DFT results

## AlRu2W (Fm-3m), (110)-oriented surface, 4.3 Å thick film
r2SCAN meta-GGA results
work function: 4.77 eV

## rhombohedral CaMgC2O6(10-11) with a hexagonal Re(0001) overlayer
r2SCAN+rVV10 results
remark: this method failed a lab check: work of separation
ideal work of separation: 0.521 J/m^2

## Ga5ZnCo4 (P4/mmm)
r2SCAN meta-GGA results
⟨ε_2^inter⟩ (800–2500 nm): 37

## Ge3As2P (C2/m)
r2SCAN+rVV10 results
bulk elastic modulus: 34 GPa

## Ni2FeNbO6 (R3), at 600 K
r2SCAN+U results
frequency at 50% cumulative lattice thermal conductivity for 100 nm grains: 93 1/cm
frequency at 90% cumulative lattice thermal conductivity for 100 nm grains: 211 1/cm

## K2Cd2OSe2 (C2/m), +3% biaxial strain in the (010) plane
SevenNet-0 (machine-learned potential) results
lowest optical phonon frequency at Γ (imaginary shown as negative): 56.96 1/cm

## Dy3WO9B (P6_3)
r2SCAN meta-GGA results
average volume per atom: 11.8 Å³ per atom

## Co3Mg2O8 (P6_3mc), at T = 600 K
r2SCAN+U results
lattice thermal conductivity along the a axis: 13 W m⁻¹ K⁻¹
κ_L along b: 13 W m⁻¹ K⁻¹
lattice thermal conductivity along the c axis: 5.3 W m⁻¹ K⁻¹